We ran GGA-PBEsol on KNaLiVSe4 [#82] (remark: doubtful: the cell and its end members may not have kept one structure) and found that its ΔE_mix vs. I-42m KNa2VSe4 and I-42m KLi2VSe4 is -6.536 meV per atom.